Computed values

r²SCAN predicts that Cu₃Ag₂Zn₄ (C2/m, monoclinic) (remark: metallic, and in good metals electrons carry most of the heat) has a bulk modulus divided by modulus of rigidity of 4.17, a longitudinal sound velocity of 4.23 km/s, a vt of 1.80 km/s, an average elastic wave velocity vm of 2.04 km/s, a θD of 254 K and a minimum phonon thermal conductivity of 0.76 W/m·K.
r²SCAN gives FeTi3S6 (P-31c) a bulk modulus divided by modulus of rigidity of 1.67, a longitudinal sound velocity of 5.99 km/s, a vt of 3.46 km/s, an average elastic wave velocity vm of 3.84 km/s, a θD of 436 K and a minimum phonon thermal conductivity of 1.0 W/m·K.
r2SCAN+U predicts that ZnNi₂F₆ (P4₂/mnm, tetragonal) has a bulk modulus divided by modulus of rigidity of 2.94, a longitudinal sound velocity of 6.05 km/s, a vt of 2.92 km/s, an average elastic wave velocity vm of 3.29 km/s, a θD of 436 K and a minimum phonon thermal conductivity of 1.3 W/m·K.
r²SCAN gives LaScPd₆ (P4/mmm, tetragonal) (remark: metallic, and in good metals electrons carry most of the heat) a bulk modulus divided by modulus of rigidity of 2.56, a longitudinal sound velocity of 4.54 km/s, a vt of 2.30 km/s, an average elastic wave velocity vm of 2.58 km/s, a θD of 298 K and a minimum phonon thermal conductivity of 0.77 W/m·K.
r²SCAN gives Ta₄Nb₃Mn (P4/mmm, tetragonal) (remark: metallic, and in good metals electrons carry most of the heat) a bulk modulus divided by modulus of rigidity of 3.45, a longitudinal sound velocity of 4.63 km/s, a vt of 2.12 km/s, an average elastic wave velocity vm of 2.39 km/s, a θD of 276 K and a minimum phonon thermal conductivity of 0.74 W/m·K.
r2SCAN+U gives GeV₂O₄F₂ (Pnma, orthorhombic) a bulk modulus divided by modulus of rigidity of 1.86, a longitudinal sound velocity of 6.74 km/s, a vt of 3.77 km/s, an average elastic wave velocity vm of 4.20 km/s, a θD of 554 K and a minimum phonon thermal conductivity of 1.6 W/m·K.
r2SCAN+U predicts that CuFe5(PO4)6 (R3) has a bulk modulus divided by modulus of rigidity of 2.62, a longitudinal sound velocity of 8.00 km/s, a vt of 4.02 km/s, an average elastic wave velocity vm of 4.51 km/s, a θD of 591 K and a minimum phonon thermal conductivity of 1.7 W/m·K.
r²SCAN gives Mn₃Fe₂Si₃ (P6₃/mcm, hexagonal) (remark: metallic, and in good metals electrons carry most of the heat) a bulk modulus divided by modulus of rigidity of 1.78, a longitudinal sound velocity of 6.77 km/s, a vt of 3.83 km/s, an average elastic wave velocity vm of 4.26 km/s, a θD of 551 K and a minimum phonon thermal conductivity of 1.5 W/m·K.